Calculations on Ta2WMo in Fm-3m with MS2 yield a unit cell volume of 262.7 Å³, a number of formula units Z of 4 and a volume per atom of 16.42 Å³.
With DFT (r2SCAN), we obtain for MoCu3Al6 in P3m1 a unit-cell volume (Z = 1) of 151.6 Å³.
With DFT (r2SCAN), we obtain for LiHgPb2 in P4/mmm a volume of the unit cell (16 atoms) of 397.4 Å³.
Calculations on Hf2WAl2Ga in C2/m with hybrid DFT (HSE06) yield a volume of the conventional unit cell (12 atoms) of 208.0 Å³.